Calculated properties

tetragonal La₃N₆Nb₂ (space group I4/mmm) was studied in r2SCAN, where its vibrational free energy (50 K) equals 56 meV/atom, its vibrational free energy (100 K) equals 54 meV/atom, its vibrational free energy (200 K) equals 41 meV/atom, its vibrational free energy (298 K) equals 20 meV/atom, its vibrational free energy (600 K) equals -82 meV/atom and its vibrational free energy (1000 K) equals -274 meV/atom.
hexagonal Ce(CO₃)F (cerium fluorocarbonate) (space group P6̄2c) was studied in r²SCAN+U, where its vibrational free energy (50 K) equals 91 meV/atom, its vibrational free energy (100 K) equals 89 meV/atom, its vibrational free energy (200 K) equals 79 meV/atom, its vibrational free energy (298 K) equals 62 meV/atom, its vibrational free energy (600 K) equals -21 meV/atom and its vibrational free energy (1000 K) equals -184 meV/atom.
orthorhombic MgO₄Ti₂ (space group Imma) was studied in r²SCAN+U, where its vibrational free energy (50 K) equals 69 meV/atom, its vibrational free energy (100 K) equals 68 meV/atom, its vibrational free energy (200 K) equals 62 meV/atom, its vibrational free energy (298 K) equals 49 meV/atom, its vibrational free energy (600 K) equals -28 meV/atom and its vibrational free energy (1000 K) equals -185 meV/atom.
Within r2SCAN, tetragonal As₄BeCdGe₂ (space group I4̄) is found to have a vibrational free energy (50 K) of 37 meV/atom, a vibrational free energy (100 K) of 33 meV/atom, a vibrational free energy (200 K) of 16 meV/atom, a vibrational free energy (298 K) of -12 meV/atom, a vibrational free energy (600 K) of -139 meV/atom and a vibrational free energy (1000 K) of -365 meV/atom.
Within r2SCAN, monoclinic AlCa₂Pd₂ (space group C2/c) is found to have a vibrational free energy (50 K) of 28 meV/atom, a vibrational free energy (100 K) of 24 meV/atom, a vibrational free energy (200 K) of 4 meV/atom, a vibrational free energy (298 K) of -28 meV/atom, a vibrational free energy (600 K) of -168 meV/atom and a vibrational free energy (1000 K) of -413 meV/atom.
Within r2SCAN, rhombohedral Cr₃Mg₂S₈Ti (space group R3̄m) is found to have a vibrational free energy (50 K) of 46 meV/atom, a vibrational free energy (100 K) of 44 meV/atom, a vibrational free energy (200 K) of 33 meV/atom, a vibrational free energy (298 K) of 12 meV/atom, a vibrational free energy (600 K) of -92 meV/atom and a vibrational free energy (1000 K) of -289 meV/atom.
Within r²SCAN+U, trigonal F₆Ni₂Pd (space group P3̄1m) is found to have a vibrational free energy (50 K) of 51 meV/atom, a vibrational free energy (100 K) of 50 meV/atom, a vibrational free energy (200 K) of 39 meV/atom, a vibrational free energy (298 K) of 19 meV/atom, a vibrational free energy (600 K) of -80 meV/atom and a vibrational free energy (1000 K) of -269 meV/atom.
TlBiS2 (space group R-3m) was studied in r²SCAN+rVV10, where its vibrational free energy (50 K) equals 20 meV/atom, its vibrational free energy (100 K) equals 12 meV/atom, its vibrational free energy (200 K) equals -18 meV/atom, its vibrational free energy (298 K) equals -60 meV/atom, its vibrational free energy (600 K) equals -231 meV/atom and its vibrational free energy (1000 K) equals -518 meV/atom.
orthorhombic OsCl₄ (osmium tetrachloride) (space group Cmmm) was studied in r²SCAN+rVV10, where its vibrational free energy (50 K) equals 37 meV/atom, its vibrational free energy (100 K) equals 33 meV/atom, its vibrational free energy (200 K) equals 15 meV/atom, its vibrational free energy (298 K) equals -14 meV/atom, its vibrational free energy (600 K) equals -142 meV/atom and its vibrational free energy (1000 K) equals -370 meV/atom.
Within r2SCAN, orthorhombic Ca₅In₂P₆ (space group Pbam) is found to have a vibrational free energy (50 K) of 35 meV/atom, a vibrational free energy (100 K) of 33 meV/atom, a vibrational free energy (200 K) of 16 meV/atom, a vibrational free energy (298 K) of -10 meV/atom, a vibrational free energy (600 K) of -134 meV/atom and a vibrational free energy (1000 K) of -357 meV/atom.
tetragonal FeNb₂PtSn₂ (space group I4̄2d) was studied in r2SCAN, where its vibrational free energy (50 K) equals 33 meV/atom, its vibrational free energy (100 K) equals 30 meV/atom, its vibrational free energy (200 K) equals 13 meV/atom, its vibrational free energy (298 K) equals -15 meV/atom, its vibrational free energy (600 K) equals -143 meV/atom and its vibrational free energy (1000 K) equals -372 meV/atom.
tetragonal K₂MgO₇V₂ (space group P4₂/mnm) was studied in r2SCAN, where its vibrational free energy (50 K) equals 68 meV/atom, its vibrational free energy (100 K) equals 65 meV/atom, its vibrational free energy (200 K) equals 52 meV/atom, its vibrational free energy (298 K) equals 32 meV/atom, its vibrational free energy (600 K) equals -67 meV/atom and its vibrational free energy (1000 K) equals -252 meV/atom.
monoclinic AuGeP₃Si (space group Cm) was studied in r2SCAN, where its vibrational free energy (50 K) equals 46 meV/atom, its vibrational free energy (100 K) equals 42 meV/atom, its vibrational free energy (200 K) equals 27 meV/atom, its vibrational free energy (298 K) equals 3 meV/atom, its vibrational free energy (600 K) equals -112 meV/atom and its vibrational free energy (1000 K) equals -322 meV/atom.
Within r2SCAN, monoclinic Ba₂MgO₃ (space group C2/c) is found to have a vibrational free energy (50 K) of 47 meV/atom, a vibrational free energy (100 K) of 44 meV/atom, a vibrational free energy (200 K) of 29 meV/atom, a vibrational free energy (298 K) of 4 meV/atom, a vibrational free energy (600 K) of -110 meV/atom and a vibrational free energy (1000 K) of -319 meV/atom.
Within r2SCAN, Ba3YRhO6 (space group R-3c) is found to have a vibrational free energy (50 K) of 50 meV/atom, a vibrational free energy (100 K) of 47 meV/atom, a vibrational free energy (200 K) of 35 meV/atom, a vibrational free energy (298 K) of 13 meV/atom, a vibrational free energy (600 K) of -93 meV/atom and a vibrational free energy (1000 K) of -290 meV/atom.
Within r²SCAN+rVV10, Ba2CuO2Br (space group R-3m) is found to have a vibrational free energy (50 K) of 36 meV/atom, a vibrational free energy (100 K) of 30 meV/atom, a vibrational free energy (200 K) of 8 meV/atom, a vibrational free energy (298 K) of -24 meV/atom, a vibrational free energy (600 K) of -164 meV/atom and a vibrational free energy (1000 K) of -408 meV/atom.
cesium silver indium chloride double perovskite was studied in r²SCAN+rVV10, where its vibrational free energy (50 K) equals 20 meV/atom, its vibrational free energy (100 K) equals 13 meV/atom, its vibrational free energy (200 K) equals -16 meV/atom, its vibrational free energy (298 K) equals -57 meV/atom, its vibrational free energy (600 K) equals -225 meV/atom and its vibrational free energy (1000 K) equals -507 meV/atom.
Within r²SCAN+rVV10, TmOI (space group P4/nmm) is found to have a vibrational free energy (50 K) of 41 meV/atom, a vibrational free energy (100 K) of 36 meV/atom, a vibrational free energy (200 K) of 16 meV/atom, a vibrational free energy (298 K) of -14 meV/atom, a vibrational free energy (600 K) of -145 meV/atom and a vibrational free energy (1000 K) of -377 meV/atom.
Within r2SCAN, CrB-type calcium monosilicide is found to have a vibrational free energy (50 K) of 39 meV/atom, a vibrational free energy (100 K) of 37 meV/atom, a vibrational free energy (200 K) of 23 meV/atom, a vibrational free energy (298 K) of -1 meV/atom, a vibrational free energy (600 K) of -115 meV/atom and a vibrational free energy (1000 K) of -326 meV/atom.
Within r²SCAN+U, rhombohedral Bi₂FeO₆Zn (space group R3) is found to have a vibrational free energy (50 K) of 51 meV/atom, a vibrational free energy (100 K) of 48 meV/atom, a vibrational free energy (200 K) of 36 meV/atom, a vibrational free energy (298 K) of 14 meV/atom, a vibrational free energy (600 K) of -90 meV/atom and a vibrational free energy (1000 K) of -286 meV/atom.
Within r²SCAN+rVV10, orthorhombic SiTe₂ (silicon ditelluride) (space group Ibam) is found to have a vibrational free energy (50 K) of 30 meV/atom, a vibrational free energy (100 K) of 22 meV/atom, a vibrational free energy (200 K) of -5 meV/atom, a vibrational free energy (298 K) of -42 meV/atom, a vibrational free energy (600 K) of -198 meV/atom and a vibrational free energy (1000 K) of -463 meV/atom.
Within r2SCAN, orthorhombic AuLaOTe (space group Cmme) is found to have a vibrational free energy (50 K) of 28 meV/atom, a vibrational free energy (100 K) of 21 meV/atom, a vibrational free energy (298 K) of -41 meV/atom, a vibrational free energy (600 K) of -195 meV/atom and a vibrational free energy (1000 K) of -459 meV/atom.
Na5Ho4Si4O16F (space group I-4) was studied in r2SCAN, where its vibrational free energy (50 K) equals 72 meV/atom, its vibrational free energy (100 K) equals 71 meV/atom, its vibrational free energy (200 K) equals 61 meV/atom, its vibrational free energy (298 K) equals 44 meV/atom, its vibrational free energy (600 K) equals -43 meV/atom and its vibrational free energy (1000 K) equals -213 meV/atom.
ZnBeTe2 (space group Pmc21) was studied in r²SCAN+rVV10, where its vibrational free energy (50 K) equals 37 meV/atom, its vibrational free energy (100 K) equals 32 meV/atom, its vibrational free energy (200 K) equals 12 meV/atom, its vibrational free energy (298 K) equals -18 meV/atom, its vibrational free energy (600 K) equals -151 meV/atom and its vibrational free energy (1000 K) equals -386 meV/atom.